compound  symmetry  theory  largest spin moment within a sphere [μB]
trigonal Gd₂GeAt₂  P-3m1  r²SCAN+rVV10  7.06
Ni2CoSe2  Ibam  r²SCAN  0.62